Calculated properties

Q: What does r2SCAN give for AgMgVO4 in Pnma?
A: The electron effective mass m* is 2.80 m_0.